Simulation summary

Formula	Symmetry	Method	Frequency of the lowest Γ-point optical mode (negative values denote imaginary frequencies) [1/cm]
SnCd4Se2Te3	R3m	PBEsol	35.49
VSe₂ (vanadium diselenide)	Pbca, no. 61	MACE-MPA-0 (machine-learned potential)	57.27